First-principles data

BiFeCr2O8 (space group C2/m) by r2SCAN+U → bulk modulus 191 GPa
InAl4P3Sb2 (space group R3m) by PBEsol → lowest optical phonon at the zone centre (negative if imaginary) 37.38 cm⁻¹, mean lattice thermal conductivity at 300 K 17.45 W/(m K), lattice thermal conductivity across the c axis at 300 K 21.57 W/(m K), mean lattice thermal conductivity at 300 K with a single isotope of each element 17.57 W/(m K)
LaScS3 (space group Pnma), at 300 K by r2SCAN → lattice thermal conductivity (a) 1.5 W/(m K), lattice thermal conductivity (b) 2.9 W/(m K), lattice thermal conductivity (c) 1.7 W/(m K)
Rb5Nb2S4Cl9 (space group Immm) by r2SCAN+rVV10 → mean electron effective mass 5.40 m_e
Rb2SeCl4I2 (space group I4/mmm) by EV93 → mean electronic relative permittivity 4.119, long-wavelength refractive index (mean over directions) 2.030
Bi2NiTiO6 (space group R3) by r2SCAN+U shifted to the HSE06 gap → refractive index at 589 nm (across c) 2.59, refractive index at 589 nm (along c) 2.47
MnSnGeO6 (space group P42nm), (101) surface, ending in O over GeO, from the bulk band edges by r2SCAN+U → surface ionization energy 7.88 eV
rhombohedral BaTiF6(11-20) deposited on hexagonal GaS(0001) by r2SCAN+rVV10 → work of separation 0.194 J/m², shortest distance across 2.98 Å, interface dipole 0.0216 eV
Mo6GaSi (space group Pm-3) by r2SCAN → bulk modulus 254 GPa
Co3Si7 (space group Im-3m) by LDA (remark: doubtful: it includes the strain energy of another functional's geometry) → formation energy -0.50 eV/atom
trigonal BaSb2O6(10-11) deposited on rhombohedral KNdS2(0001) by r2SCAN+rVV10 → work of separation 0.232 J/m², shortest distance across 2.76 Å, interface dipole 1.57 eV
YVIr2Sb2 (space group Pmn21) by r2SCAN → electron density of states mass 2.7 m_e, effective density of conduction states at 300 K 1.1e+20 per cm³, distance to the next conduction band 0.00 eV, hole mass 1.1 m_e, hole density of states mass 1.8 m_e, effective density of valence states at 300 K 6.2e+19 per cm³
TiS2 (titanium disulfide) (space group R3m), 2D form, 1 layer by rev-vdW-DF2 → cleavage energy 0.36 J/m2
Ca5ZnPb3 (space group P63/mcm) by r2SCAN → states at the Fermi level per eV per atom of its element (Ca 3d) 0.53, states at the Fermi level per eV per atom of its element (Zn 3d) 0.009, states at the Fermi level per eV per atom of its element (Pb 6s) 0.012, states at the Fermi level per eV per atom of its element (Pb 6p) 1.08
CuHg2AlTe4 (space group Pmn21) by r2SCAN and r2SCAN+rVV10 → highest polar longitudinal frequency 316 cm-1
DyNiSi2 (space group Cmcm) by r2SCAN → bulk modulus 134 GPa
BaY2TiN4 (space group Cmcm) by r2SCAN → elastic constant (C44) 48.1 GPa, elastic constant (C55) 90.0 GPa, elastic constant (C66) 58.7 GPa
AlSe (space group P-6m2) by r2SCAN+rVV10 shifted to the HSE06 gap → calculated onset above band gap 1.10 eV, onset of direct absorption at 10 per μm 3.31 eV, direct absorption at 589 nm 0.00 per μm, efficiency of an ideal solar cell 0.5 μm thick by direct absorption 2.7 %
PaOs2 (space group P63/mmc) by r2SCAN → volume 17.9 Å³/atom
SrMnSnBr6 (space group P-31c) by HSE06 → sizes of the largest moments within atomic spheres (Mn) 4.56 μB
GeVF5 (space group C2/c) by r2SCAN+U → volume 14.1 Å³/atom
Lu2MnSe4 (space group I41/amd), Ti_Lu defect, 1 in 8 by r2SCAN → calculated widest gap near the Fermi level 0.577 eV, calculated gap between filled and empty levels 0.577 eV
Rb2O2 (space group Immm) by r2SCAN → electron mass (along a) 0.62 m_e, electron mass (along c) 0.64 m_e, electron mass (along b) 0.98 m_e
Y3Mg2Zn (space group P4/mmm) by r2SCAN → magnetisation 0.020 T, spin polarisation at Fermi level 4 %
GaAlTe2 (space group P-6m2) by r2SCAN+rVV10 and r2SCAN → strongest infrared line 262 cm-1, strongest infrared line's intensity 338 km/mol, total infrared intensity 571 km/mol, highest polar longitudinal frequency 285 cm-1
Ca2LaSbO6 (space group P21/c) by r2SCAN → highest mode slope 5.8 cm-1/GPa, highest mode Gruneisen parameter 1.08, least Gruneisen parameter of modes from 50 cm-1 -1.6, bulk modulus 130 GPa
MnRhIrO6 (space group P-31c) by HSE06 → sizes of the largest moments within atomic spheres (Mn) 3.72 μB, sizes of the largest moments within atomic spheres (Ir) 0.93 μB, sizes of the largest moments within atomic spheres (Rh) 0.34 μB, sizes of the largest moments within atomic spheres (O) 0.24 μB
O1-nickel dioxide by r2SCAN+U+rVV10 → mean electron effective mass 0.89 m_e
Zr6PdSn2 (space group P-62m) by r2SCAN → field gradient Vzz (Pd) 18.9 ×10²¹ V/m², field gradient's asymmetry (Pd) 0.00, quadrupole coupling size (Pd) 302 MHz, highest NQR line (Pd) 90.5 MHz, field gradient Vzz (Sn) 13.7 ×10²¹ V/m², field gradient's asymmetry (Sn) 0.00
rhombohedral Bi4Se3(0001) deposited on orthorhombic SrCO3(100) by r2SCAN+rVV10 → shortest distance across 3.08 Å, interface dipole 0.23 eV
CoZr2S4 (space group Cm) by r2SCAN → elastic constant (C44) 49.5 GPa, elastic constant (C55) 48.2 GPa, elastic constant (C66) 23.2 GPa, elastic constant (C15) -4.0 GPa, elastic constant (C25) 2.4 GPa, elastic constant (C35) -16.4 GPa
LiTl4I5 (space group R-3m) by r2SCAN+rVV10 → nearest neighbours (Li–I) 3.12 Å, nearest neighbours (Tl–I) 3.45 Å